orthorhombic PtGeO in Pca21, orthorhombic was studied in r2SCAN meta-GGA, where its unit cell volume equals 167.6 Å³ and its number of formula units Z equals 4.

Within GGA-PBEsol, orthorhombic Ir3WO8 in Immm, orthorhombic is found to have a cell volume of 258.9 Å³ and a number of atoms in the cell of 24.

trigonal HfCo2NiSi5 in P3m1, trigonal was studied in MACE-MPA-0 (machine-learned potential), where its conventional cell volume (Z = 1) equals 127.7 Å³.

Within r2SCAN meta-GGA, orthorhombic Ba2Au2In in Immm, orthorhombic is found to have a unit-cell volume (10 atoms) of 308.8 Å³.

InGaY2N4 in R3m was studied in r2SCAN meta-GGA, where its cell volume V (hexagonal axes) equals 380.5 Å³ and its number of formula units Z equals 3.

rhombohedral Ga2O3 in R3m, rhombohedral was studied in MACE-MPA-0 (machine-learned potential), where its cell volume V (hexagonal axes) equals 158.7 Å³ and its number of formula units Z equals 3.

orthorhombic AuMn2NiO4 in Pmmm, orthorhombic was studied in DFT-LDA, where its unit-cell volume equals 81.46 Å³, its number of formula units Z equals 1 and its volume per atom equals 10.18 Å³.

Within r2SCAN+U, trigonal CuIr2O6 in P321, trigonal is found to have a unit cell volume (Z = 3) of 272.7 Å³ and a volume per atom of 10.10 Å³.

wurtzite InAs in P63mc, hexagonal was studied in GFN1-xTB (tight binding), where its cell volume V (Z = 2) equals 112.4 Å³.

hexagonal Sm in P63/mmc, hexagonal was studied in GGA-PBE, where its unit cell volume (2 atoms) equals 77.17 Å³ and its volume per atom equals 38.59 Å³.

Within MACE-MPA-0 (machine-learned potential), AgZn2GaO4 in I222 is found to have a unit cell volume (16 atoms) of 211.3 Å³ and a volume per atom of 13.21 Å³.

Within r2SCAN meta-GGA, trigonal BaIrPtS6 in P312, trigonal is found to have a cell volume of 227.9 Å³ and a number of atoms in the cell of 9.

Within GGA-PBEsol, hexagonal InGa2Sb3 in P63mc, hexagonal is found to have a unit cell volume of 367.5 Å³ and a number of formula units Z of 2.

monoclinic Zn2Ga2O5 in Cm, monoclinic was studied in r2SCAN meta-GGA, where its unit cell volume equals 238.7 Å³ and its number of formula units Z equals 2.

Ti5In2Sb in I4/mcm was studied in r2SCAN meta-GGA, where its unit cell volume equals 614.4 Å³ and its number of atoms in the cell equals 32.

AgInTe2 in Pmn21 was studied in GGA-PBEsol, where its unit cell volume (Z = 2) equals 265.8 Å³.

Within r2SCAN meta-GGA, orthorhombic Cu2CdSiSe2Te2 in Fmm2, orthorhombic is found to have a volume of the unit cell (32 atoms) of 805.1 Å³.

Within r2SCAN+rVV10, orthorhombic Ta2CN in Cmc21, orthorhombic is found to have a unit-cell volume of 176.5 Å³ and a number of atoms in the cell of 16.

Within GGA-PBE, Mg6Sb3As in Cm is found to have a unit cell volume (20 atoms) of 508.1 Å³.

SiSn in P63/mmc was studied in PET-OMAD-S (machine-learned potential), where its unit cell volume equals 88.57 Å³ and its number of formula units Z equals 2.

β-tin Si in I41/amd, tetragonal was studied in HSE06 hybrid DFT, where its volume of the conventional unit cell (4 atoms) equals 60.17 Å³.

Within GGA-PBEsol, tetragonal HfPdCuSi2 in I-4m2, tetragonal is found to have a cell volume V (10 atoms) of 146.1 Å³.

Within r2SCAN meta-GGA, monoclinic Pd8Ga2Se in C2/m, monoclinic is found to have a unit cell volume of 337.5 Å³ and a number of atoms in the cell of 22.

tetragonal Sb2Te3 in I41md, tetragonal was studied in DFT-LDA, where its unit cell volume (Z = 4) equals 662.3 Å³.

monoclinic Lu2ScNbO7 in Cm, monoclinic was studied in r2SCAN meta-GGA, where its conventional cell volume (Z = 2) equals 336.6 Å³.

rhombohedral GaAl3P3Sb in R3m, rhombohedral was studied in r2SCAN+D3(BJ), where its unit cell volume (hexagonal axes) equals 532.5 Å³ and its number of formula units Z equals 3.

monoclinic VTi2ZrN4 in P2/m, monoclinic was studied in GGA-PBEsol, where its conventional cell volume equals 78.29 Å³, its number of formula units Z equals 1 and its volume per atom equals 9.786 Å³.

Within r2SCAN meta-GGA, rhombohedral Ba2CaUO6 in R-3, rhombohedral is found to have a cell volume V (hexagonal axes, Z = 3) of 491.1 Å³ and a volume per atom of 16.37 Å³.

Within HSE06 hybrid DFT, Ca3Ge7Si5O27 in P1 is found to have a volume of the conventional unit cell (42 atoms) of 492.2 Å³.

Within r2SCAN meta-GGA, TaV2B6 in P6/mmm is found to have a conventional cell volume (Z = 1) of 74.52 Å³.

Within GGA-PBEsol, In2AlGaS4 in P1 is found to have a unit cell volume of 187.9 Å³ and a number of formula units Z of 1.

Within revTPSS, tetragonal Ti3NbAl2 in P4/mmm, tetragonal is found to have a cell volume (Z = 1) of 98.00 Å³.